Within r²SCAN, the 151Eu nuclear gamma resonance (NGR) spectrum of Cu6EuP2 [P4/mmm] is found to have an isomer shift against EuF3 (Eu) of -9.7 mm/s, a quadrupole coupling (Eu) of -0.32 mm/s, a field gradient Vzz (Eu) of -0.26 ×10²¹ V/m² and a field gradient's asymmetry (Eu) of 0.00.